Calculated properties

Al2SnS4 (aluminum tin sulfide) in Cccm, p-type conduction by HSE06+SOC → Seebeck coefficient at 600 K (doping 1e+18 per cm³) 535 μV/K, Seebeck coefficient at 600 K (doping 1e+19 per cm³) 342 μV/K, Seebeck coefficient at 600 K (doping 1e+20 per cm³) 183 μV/K, Seebeck coefficient at 600 K (doping 1e+21 per cm³) 70 μV/K